First-principles data

We ran r2SCAN on tricobalt nitride (P-6m2, No. 187) and found that its frequency of the lowest Γ-point optical mode (negative values denote imaginary frequencies) is -283.2 cm-1. We ran PBEsol on BeZnS2 (P-4m2) and found that its frequency of the lowest Γ-point optical mode (negative values denote imaginary frequencies) is 144.6 cm-1, its orientation-averaged phonon thermal conductivity at 300 K is 29.89 W/mK, its phonon thermal conductivity perpendicular to the c-axis at 300 K is 33.55 W/mK, its lattice thermal conductivity in the c direction at 300 K is 22.57 W/mK, its average lattice thermal conductivity of the isotopically pure crystal at 300 K is 33.29 W/mK and its one-third of the trace of the high-frequency dielectric tensor is 5.737. We ran PBEsol on LiAgSO₄ (I-4, No. 82) and found that its frequency of the lowest Γ-point optical mode (negative values denote imaginary frequencies) is 85.28 cm-1, its one-third of the trace of the high-frequency dielectric tensor is 2.670, its orientation-averaged phonon thermal conductivity at 300 K is 1.159 W/mK, its phonon thermal conductivity perpendicular to the c-axis at 300 K is 1.140 W/mK, its lattice thermal conductivity in the c direction at 300 K is 1.195 W/mK and its average lattice thermal conductivity of the isotopically pure crystal at 300 K is 1.159 W/mK. We ran PET-MAD-S 1.6+D3(BJ) (machine-learned potential) on InGaTe₃ (Cmc2₁, No. 36) (under uniaxial strain of +4.5% in the [100] direction, other dimensions fixed) and found that its frequency of the lowest Γ-point optical mode (negative values denote imaginary frequencies) is 17.76 cm-1. We ran PBEsol on Al3PAs2 (I-4m2) (+1.6% biaxial strain in the (110) plane) and found that its frequency of the lowest Γ-point optical mode (negative values denote imaginary frequencies) is 88.76 cm-1, its orientation-averaged phonon thermal conductivity at 300 K is 41.87 W/mK, its phonon thermal conductivity perpendicular to the c-axis at 300 K is 46.04 W/mK and its average lattice thermal conductivity of the isotopically pure crystal at 300 K is 41.87 W/mK. When GaAlP2 (R-3m) (+3% biaxial strain in the (0001) plane, other dimensions held) is calculated with PET-OMAD-S (machine-learned potential), the frequency of the lowest Γ-point optical mode (negative values denote imaginary frequencies) is 54.35 cm-1. When A15 Cr₃Ge is calculated with CHGNet 0.3.0 (machine-learned potential), the frequency of the lowest Γ-point optical mode (negative values denote imaginary frequencies) is 99.55 cm-1. When β-beryllium oxide is calculated with r2SCAN, the frequency of the lowest Γ-point optical mode (negative values denote imaginary frequencies) is 188.9 cm-1, the one-third of the trace of the high-frequency dielectric tensor is 2.878, the polarization-averaged long-wavelength refractive index is 1.696 and the birefringence (ne − no) is -0.014. Experimentally, BeO (P63mc) has an electronic permittivity of 2.9 (from n squared) and a size of the birefringence of 0.014 (single crystal). Experimentally, BeO (bromellite (wurtzite type), P63mc) has a refractive index of 1.719 (at 589 nm). When VNbCSn (P-3m1, No. 164) is calculated with PBEsol, the frequency of the lowest Γ-point optical mode (negative values denote imaginary frequencies) is 74.99 cm-1, the ab-plane electron-phonon resistivity at 300 K is 17.54 μΩ-cm, the 300 K lattice-scattering resistivity along c is 43.95 μΩ-cm, the electron-phonon interaction constant lambda is 0.461 and the electron mean free path (EMFP) at 300 K is 5.298 nm. When InGa3Te2S2 (P3m1) is calculated with r2SCAN+D3(BJ), the frequency of the lowest Γ-point optical mode (negative values denote imaginary frequencies) is 19.85 cm-1. We ran r2SCAN on MgIn2P2 (R-3m) and found that its frequency of the lowest Γ-point optical mode (negative values denote imaginary frequencies) is 65.20 cm-1. We ran PET-OMAD-S (machine-learned potential) on Ga₂Al₂P₃Sb (C2, No. 5) and found that its frequency of the lowest Γ-point optical mode (negative values denote imaginary frequencies) is 88.54 cm-1.